Task: estimate the r2SCAN+SOC result for conduction-band electrons in AgGaAl4S8 (silver gallium aluminum sulfide) in P-42m.
Answer: Seebeck coefficient at 900 K (doping 1e+18 per cm³) -682 μV/K, Seebeck coefficient at 900 K (doping 1e+19 per cm³) -485 μV/K, Seebeck coefficient at 900 K (doping 1e+20 per cm³) -299 μV/K and Seebeck coefficient at 900 K (doping 1e+21 per cm³) -149 μV/K